Task: estimate the DFT (r2SCAN) result for SrSe2 in C2/c.
Answer: a-axis length 9.611 angstrom, lattice constant b 4.757 angstrom, lattice parameter c 8.849 angstrom, crystal density 4.620 g/cm^3, average nearest-neighbor distance 2.666 angstrom and average nearest-neighbor distance for selenium atoms 2.431 angstrom

Task: estimate the r²SCAN+rVV10 with HSE06 band edges result for S on Se's site in As2Se2S in C2/m (site 4i at 0.27 0 0.33).
Answer: ZPL energy for electron capture by the -1 charge state 0.71 eV, reorganisation energy λ for electron capture by a centre of charge -1 0.41 eV, mean phonon energy of the q → q − 1 electron-capture transition with q = -1 20 meV, Huang–Rhys factor S (lower bound, electron capture, q = -1) 20.7 and classical energy barrier to non-radiative electron capture by the defect in charge state -1 0.06 eV

Task: estimate the r²SCAN+rVV10 with HSE06 band edges result for a Mg vacancy defect in MgCaBaSbP in Cmc21, #36 (remark: further charges may be stable).
Answer: (3+/2+) triple donor level above the valence band 0.08 eV, (3+/2+) triple donor level below the conduction band 1.22 eV, (2+/2−) transition level above the valence band 0.16 eV and (2+/2−) transition level below the conduction band 1.14 eV

Q: What does r²SCAN+rVV10 give for Si5H8Cl4 in I-4, #82?
A: The number of 3p electrons per silicon atom in filled states is 2.4, the number of 1s electrons per hydrogen atom in filled states is 1.1, the occupied H 1s band centre relative to the VBM is -3.22 eV, the number of 3p electrons per chlorine atom in filled states is 5.4 and the occupied Cl 3p band centre relative to the VBM is -2.29 eV.

Task: estimate the hybrid DFT (HSE06) result for RuCo2Sr6O12 in C2/m, #12.
Answer: largest sphere-integrated Ru moment magnitude 1.64 μ_B, largest sphere-integrated Co moment magnitude 1.64 μ_B and largest sphere-integrated O moment magnitude 0.13 μ_B

Q: What does DFT (PBEsol) give for FeMn3Ge2F12 in C2, #5?
A: The lowest ω_opt(Γ) (< 0 if imaginary) is -166.6 cm-1.

Task: estimate the r²SCAN+rVV10 result for YCa2SrTe4 in P2/m, #10.
Answer: formation energy -1.83 eV/atom

Task: estimate the DFT (r2SCAN) result for SnHfO4 in P21212, #18.
Answer: compression modulus 190 GPa